Calculations on MgCd2ZnSe4(11-20) in #156 (6.3-Å-thick slab) with r2SCAN yield a specific surface energy of 0.38 J/m^2.
Calculations on KLiS(001) in #129 with r2SCAN yield a specific surface energy of 0.19 J/m^2.
Calculations on Cu2CdGeTe2S2(100) in #5 with r2SCAN (remark: may be polar) yield a specific surface energy of 0.77 J/m^2.
Calculations on the (11-20) surface of Sc3S2 in R-3m (5.3 Å film) with LDA (remark: doubtful: it includes the strain energy of another functional's geometry) yield a specific surface energy of 1.41 J/m^2.
Calculations on LaY5S6(001) in #12 (terminated by half a layer of LaY2 over 3 S) with r2SCAN yield a specific surface energy of 1.23 J/m^2.
With r2SCAN, we obtain for the (310) surface of Tl2PbZrS4 in C2/c a specific surface energy of 0.26 J/m^2.
With r2SCAN+rVV10, we obtain for ZnBeSe2(110) in #122 a specific surface energy of 0.62 J/m^2.
With r2SCAN+rVV10, we obtain for AgCuAuTaTe4(100) in #111 a specific surface energy of 0.45 J/m^2.
Calculations on TiOSe(110) in #87 with r2SCAN+rVV10 yield a specific surface energy of 0.44 J/m^2.
With r2SCAN, we obtain for the (150) surface of beta-WB in Cmcm a specific surface energy of 2.79 J/m^2.
With HSE06, we obtain for cupric tungstate(001) in #14 (10.5-Å-thick slab) (remark: not the ground state; doubtful: two programs disagree under PBEsol) a specific surface energy of 0.32 J/m^2.
Calculations on Bi15Po2O16Cl15(001) in #99 with r2SCAN+rVV10 yield a specific surface energy of 0.26 J/m^2.